DFT results

petzite (Ag3AuTe2) was studied in r2SCAN+rVV10, where its volume of the conventional unit cell (48 atoms) equals 1114 Å³.
Ag1 Cu1 Sn1 (space group #216) was studied in revPBE, where its cell volume (12 atoms) equals 248.0 Å³.
B1 C3 La1 (space group #55) was studied in PBE, where its volume of the unit cell equals 228.6 Å³ and its number of atoms in the cell equals 20.
O29 W10 (space group #10) was studied in PBE+U, where its unit cell volume (Z = 2) equals 1113 Å³.
Within PET-MAD-S 1.6 (machine-learned potential), Sr4PbSnS6 (space group C2/m) is found to have a cell volume V of 650.0 Å³ and a number of atoms in the cell of 24.
Within HSE06, As2 Au1 Cu1 K4 (space group #12) is found to have a unit cell volume of 465.4 Å³, a number of atoms in the cell of 16 and a volume per atom of 29.09 Å³.
Within RPBE, WRu (space group P4/mmm) is found to have a volume of the unit cell (Z = 1) of 30.50 Å³.
Within r2SCAN+rVV10, Au1 Cs2 Cu2 I6 (space group #12) is found to have a unit cell volume (22 atoms) of 820.8 Å³.
S1 Se2 Tl2 (space group #36) was studied in r2SCAN+rVV10, where its cell volume equals 565.6 Å³ and its number of formula units Z equals 4.
Within r2SCAN, Co1 Fe7 (space group #229) is found to have a unit cell volume of 184.6 Å³ and a number of atoms in the cell of 16.
Within HSE06, As2 Mg1 O6 (space group #136) is found to have a volume of the conventional unit cell of 167.4 Å³ and a number of formula units Z of 2.
C2 Pb1 Si1 (space group #115) was studied in r2SCAN, where its unit cell volume equals 55.30 Å³, its number of formula units Z equals 1 and its volume per atom equals 13.82 Å³.